crystal  space group  case  theory  remark  result
strontium yttrium oxide  No. 62  Mg_Y, site 4c at 0.08 0.25 0.39, in the growth that favours it most  r2SCAN with HSE06 band edges  -  formation energy with Fermi level in mid gap 0.33 eV
Hf3 O8 Zr1  No. 121  Hf 4f7/2 photoelectron line  HSE06  -  binding energy from the valence band top 13.50 eV
B2 Ba4 N4 O1  No. 64  N_B, in the growth that favours it most  r2SCAN with HSE06 band edges  further charges may be stable  formation energy with Fermi level in mid gap 1.44 eV
Ga1 Na1 Se2  No. 33  -  r2SCAN  -  formation energy -1.01 eV per atom
Hf1 Ru1 Te1  No. 216  -  r2SCAN  -  rms displacement along one axis at 298 K (Hf) 0.061 Å; rms displacement along one axis at 298 K (Ru) 0.061 Å; rms displacement along one axis at 298 K (Te) 0.062 Å
Ga1 Hf2 Mo1  No. 123  -  r2SCAN  -  formation energy -0.34 eV per atom
Rh9 Ta2 Zr1  No. 164  -1% uniaxial strain along [11-20]  PET-OMat-S (machine-learned potential)  -  lowest optical phonon at the zone centre (negative if imaginary) 94.76 cm⁻¹
Ca1 Ge1 Hf1 O5  No. 15  electrons in the conduction band  r2SCAN+SOC  -  Seebeck coefficient at 300 K (doping 1e+18 per cm³) -392 μV/K; Seebeck coefficient at 300 K (doping 1e+19 per cm³) -202 μV/K; Seebeck coefficient at 300 K (doping 1e+20 per cm³) -63 μV/K